compound; space group; theory; result
RuFeCr2V12; I4/mmm; DFT-r2SCAN; "unit cell volume (32 atoms) 405.5 Å³; volume per atom 12.67 Å³"
Ge5Si; P3m1; GFN1-xTB (tight binding); unit cell volume (Z = 1) 143.7 Å³
Al2In3PSb4; R3m; DFT-PBE; unit cell volume (hexagonal axes, 30 atoms) 964.1 Å³
AlCoO3; R32; DFT-r2SCAN; unit cell volume (hexagonal axes, 30 atoms) 254.4 Å³
InTlPt4Hf4Sb2; I-4; DFT-PBEsol; "unit cell volume 503.9 Å³; number of atoms in the cell 24"
HfZrTaNbS8; P2/m; PBE+D3(BJ); "unit cell volume 237.4 Å³; number of formula units Z 1; volume per atom 19.79 Å³"
PuCrCsO6; Imma; r²SCAN+U; "unit cell volume (36 atoms) 554.8 Å³; volume per atom 15.41 Å³"
Co6MnV; P-6m2; DFT-PBEsol; "unit cell volume 81.18 Å³; number of atoms in the cell 8"
GaB2; P6/mmm; r²SCAN+D4; "unit cell volume (Z = 1) 27.61 Å³; volume per atom 9.203 Å³"
ZnMg3O4; Cmmm; DFT-PBEsol; "unit cell volume 151.1 Å³; number of formula units Z 2"
Zn3Mg3Ni4Sr2; P2/m; OFR2; "unit cell volume 214.8 Å³; number of formula units Z 1"
Cd2SnMgO4; P4mm; DFT-PBE; "unit cell volume 122.6 Å³; number of atoms in the cell 8"